crystal  symmetry  case  functional  remark  result
(221) Al₃Mn surface  P4₂/mnm  -  r2SCAN  perhaps lowered by a distortion  γ_surf 1.49 J/m2
InCl  Cmcm  -  r2SCAN+rVV10  -  elastic stiffness constant C11 24.4 GPa; elastic stiffness constant C12 14.0 GPa; elastic stiffness constant C13 22.0 GPa; elastic stiffness constant C22 29.6 GPa; elastic stiffness constant C23 15.2 GPa; elastic stiffness constant C33 33.8 GPa
Ba₃FNb₄O₁₄Ru  P4bm  -  r2SCAN  -  maximum on-site magnetic moment 0.59 Bohr magnetons; μ_0M_s 0.00 T; min(E_non-FM) − EFM -1 meV per magnetic atom
CGaNbV  P3̄m1  -  r2SCAN  -  unscreened plasma energy of the conduction electrons 3.84 eV; smallest principal Drude plasma energy ħω_p 2.19 eV; lowest plasmon energy 18.47 eV; solar absorptance of an opaque sample 47 %; fraction of daylight transmitted by a 10-nm-thick film 22 %; width of the photon-energy range with hyperbolic dispersion 0.00 eV
Br₂ErO₂Y  P4mm  -  r2SCAN+rVV10  -  average electron effective mass 0.58 mₑ
MoS₆Se₂W₃  P3m1  -  r2SCAN+rVV10  -  electron effective mass for density of states calculations 1.3 mₑ; effective density of states in the conduction band at 300 K 3.7e+19 cm^-3; energy offset of the second conduction band from the first 0.34 eV; hole effective mass 0.85 mₑ; valence-band density-of-states effective mass 0.92 mₑ; effective density of states in the valence band at 300 K 2.2e+19 cm^-3
Ba₃MnO₉Ta₂  P3̄m1  -  r2SCAN+U  -  rms thermal displacement of Ba atoms parallel to c at 298 K 0.080 angstrom; rms displacement of Ba perpendicular to c at 298 K 0.080 angstrom; rms thermal displacement of Mn atoms parallel to c at 298 K 0.071 angstrom; rms displacement of Mn perpendicular to c at 298 K 0.071 angstrom; rms thermal displacement of Ta atoms parallel to c at 298 K 0.053 angstrom; rms displacement of Ta perpendicular to c at 298 K 0.056 angstrom
Sn2(PO4)Cl  Ama2  -  r2SCAN  -  energy above the convex hull 0.0 meV/atom; cohesive energy 4.66 eV/atom; ρ 4.28 g/cm³; formation energy per atom including spin-orbit coupling -1.834 eV/atom
Ba₃Ga₄Mg₇  C2/m  -  r2SCAN  -  color coordinate L* 79; a* 2; b* coordinate in CIELAB colour space -1; CIELAB chroma C* 3
InNi₁₂Sn₃  P4/mmm  -  r2SCAN  -  average QTAIM atomic volume of Ni 11.9 Å^3; average QTAIM atomic volume of In 14.1 Å^3; average QTAIM atomic volume of Sn 14.8 Å^3
MnMoN  P4/nmm  double counting: following, bands: pbesol, kelvin: 600  PBEsol+DMFT at 600 K, paramagnetic  -  band gap of the paramagnetic state from DMFT 0.0 eV; DMFT persistent local moment 2.15 Bohr magnetons; instantaneous local moment (DFT+DMFT) 2.81 Bohr magnetons
Fe₂Ni₃Pt  P4/mmm  -  OFR2  -  average DOS within approximately ±0.4 eV of the Fermi level 1.000 states/eV per atom; spin polarization near the Fermi level -45.19 %; largest local magnetic moment (spin contribution) 2.763 Bohr magnetons